First-principles data

TiPdAl5 (space group P4/mmm)
functional: DFT (r2SCAN)
formation energy: -0.48 eV per atom

Pa₂Ac₃N₅S₂ (space group I4/mmm, #139)
functional: DFT (r2SCAN)
hole mass (in the ab plane): 0.52 m_e

Sr₄AsNTe (space group Cmcm, #63)
functional: HSE06 + SOC
undoped Seebeck coefficient (a, 600 K): -229 μV/K
undoped Seebeck coefficient (a, 900 K): -151 μV/K
undoped Seebeck coefficient (b, 600 K): -380 μV/K
undoped Seebeck coefficient (b, 900 K): -332 μV/K
undoped Seebeck coefficient (c, 600 K): -236 μV/K
undoped Seebeck coefficient (c, 900 K): -146 μV/K

Sn₂Pd₃Sc₂ (space group R3m, #160)
functional: hybrid DFT (HSE06)
density of states within about 0.2 eV of the Fermi level: 0.540 states/eV per atom

PdIr₃Sr₂Ge₄ (space group P4̄m2, #115)
functional: DFT (r2SCAN)
states at Fermi level with spin-orbit coupling: 0.59 per eV per atom

Cr₄AlNiS₈ (space group F4̄3m, #216)
functional: DFT (r2SCAN)
remark: without LO-TO splitting
highest zone-center phonon: 421 cm⁻¹

Fm-3m Pb(110) on P6322 SrTa4O11(10-12)
functional: r2SCAN+rVV10
shortest distance across: 2.33 Å

Re₃N (space group P6̄m2, #187)
functional: DFT (r2SCAN)
phonon-limited resistivity at 300 K: 14.0 μΩ cm

TaYbSr₂O₆ (space group P2₁/c, #14), temp. 600 K
functional: DFT (r2SCAN)
cubic forces at classical thermal displacements percent of harmonic: 22
four phonon percent of heat carrying phonons scattering: 14
tunnelling percent of conductivity: 32

thallium hexachlorostannate (space group Fm3̄m, #225), under biaxial strain of -0.75% in the (001) plane
functional: HSE06@PBE
calculated band gap: 3.37 eV

CaAs2O6 (space group P-31m), at 600 K
functional: DFT (r2SCAN)
median speed (heat carriers along the worst direction): 2.2 km/s
median lifetime (heat carriers along the worst direction): 5.7 ps

(112̄0) uranium oxytetrafluoride surface (space group R3m, #160), F-terminated, with UOF₂ beneath, from the bulk band edges
functional: DFT (r2SCAN)
surface ionization energy: 10.39 eV